DFT results

PBEsol gives MgCo2O3 (Cmmm) (remark: other calculations of this phase find no net moment) a magnetic moment per formula unit of 3.39 μB. r2SCAN+rVV10 predicts that Cd2TlCl7 (R-3m) has a magnetic moment per formula unit of 0.00 μB. r2SCAN+U gives CrCaCs2F6 (I4/mmm) (remark: the magnetic order is undecided) a magnetic moment per formula unit of 4.0 μB. AM05 predicts that Co3Al2NiPt4 (Amm2) (remark: another spin order may be lower) has a magnetic moment per formula unit of 5.85 μB. r2SCAN predicts that WTi3 (P21/m) has a magnetic moment per formula unit of 0.00 μB. r2SCAN predicts that ZrHf2Sc2 (Cmcm) has a magnetic moment per formula unit of 0.00 μB. r2SCAN+rVV10 predicts that LaLi3As2 (P-3m1) has a magnetic moment per formula unit of 0.00 μB. PBE+U predicts that EuGd4GeSi2 (I4/mcm) (remark: another spin order may be lower) has a magnetic moment per formula unit of 37.87 μB.